Calculated properties

At the DFT code (r2SCAN) level, SnS, doped with 10^19.6 cm⁻³ Li, grown at 500 °C with anion share 0.8 shows a base-10 logarithm of the hole concentration per cm³ of 19.98, an acceptor level measured from the valence-band edge of 0.00141 eV, a log₁₀(solubility/cm⁻³) of 20.46 and a dopant chemical potential relative to saturation of -0.264 eV.
At the VASP (PBEsol) level, GaAs, doped with 10^15.5 cm⁻³ C, grown at 550 °C with anion share 0.8 shows a base-10 logarithm of the hole concentration per cm³ of 16.42, a log10 of the compensating charge concentration in cm⁻³ of 12.61 and a dopant chemical potential relative to saturation of 1.02 eV.
According to VASP (PBEsol with hybrid band edges), Si, doped with 10^19.15 cm⁻³ B, grown at 1200 °C has a base-10 logarithm of the hole concentration per cm³ of 19.15, an acceptor level measured from the valence-band edge of 0.0274 eV and a dopant chemical potential relative to saturation of -0.377 eV.
According to VASP (PBEsol with hybrid band edges), SnSe (dopant: K, doping density: 10^17/cm³, growth: 300 °C at anion share 1) has a base-10 logarithm of the hole concentration per cm³ of 18.01.
According to VASP (PBEsol), GaAs (dopant: Be, doping density: 10^16.8/cm³, growth: 900 °C at anion share 0.5) has a base-10 logarithm of the hole concentration per cm³ of 16.86, an acceptor level measured from the valence-band edge of 0.0202 eV, a log₁₀(solubility/cm⁻³) of 20.77 and a dopant chemical potential relative to saturation of -1.51 eV.
According to VASP (PBEsol with hybrid band edges), GaSe co-doped with 10^18 cm⁻³ Mg and 10^16 cm⁻³ O and grown at 575 °C with an anion share of 1 has a base-10 logarithm of the hole concentration per cm³ of 14.27, an acceptor level measured from the valence-band edge of 0.225 eV and a log10 of the compensating charge concentration in cm⁻³ of 17.8.
According to our DFT code (r2SCAN), Cd-doped (10^16.3 cm⁻³) GaSe alloyed with 30% InSe and grown at 575 °C with an anion share of 1 has a base-10 logarithm of the hole concentration per cm³ of 16.23, an acceptor level measured from the valence-band edge of 0.105 eV and a dopant chemical potential relative to saturation of -0.131 eV.
According to HSE (33% exact exchange) defect energies in mass action, GaAs, doped with 10^18.3 cm⁻³ Mg, grown at 800 °C with anion share 0.94 has a base-10 logarithm of the hole concentration per cm³ of 18.28 and a log10 of the compensating charge concentration in cm⁻³ of 16.88.